First-principles data

tetragonal BaSrZrSnO₆ (I4̄) by MACE-MPA-0 (machine-learned potential) => unit cell volume (Z = 2) 290.6 Å³, volume per atom 14.53 Å³
monoclinic Cs₂CuHSe₂ (C2/m) by r2SCAN+rVV10 => cell volume 805.9 Å³, number of formula units Z 4, volume per atom 33.58 Å³
defect chalcopyrite CdIn₂Te₄ (I4̄) by DFT (PBEsol) => volume of the conventional unit cell 483.1 Å³, number of formula units Z 2
orthorhombic La₃Cu₁₁ (Immm) by DFT (r2SCAN) => unit-cell volume 471.2 Å³, number of atoms in the cell 28
MnScPaO6 (P312) by r2SCAN+U => cell volume 107.7 Å³, number of formula units Z 1, volume per atom 11.97 Å³
HfAuAl (P63/mmc) by DFT (r2SCAN) => unit cell volume (6 atoms) 107.0 Å³
cubic Pt₃O₄ (Pm3̄n) by DFT (r2SCAN) => unit cell volume (Z = 2) 175.1 Å³
rhombohedral KScSe₂ (R3̄m) by hybrid DFT (HSE06) => unit cell volume (hexagonal axes) 314.0 Å³, number of formula units Z 3, volume per atom 26.17 Å³
orthorhombic HfTa₅Mo₆ (Immm) by DFT (r2SCAN) => conventional cell volume 404.4 Å³, number of formula units Z 2
monoclinic HfZr₂Fe (C2/m) by DFT (r2SCAN) => cell volume (Z = 4) 318.1 Å³
trigonal FeWS₃Se (P3m1) by rev-vdW-DF2 => volume of the conventional unit cell 105.6 Å³, number of atoms in the cell 6
monoclinic NaLi₃Sr₂O₄ (Cm) by SevenNet-0 (machine-learned potential) => volume of the conventional unit cell 265.7 Å³, number of formula units Z 2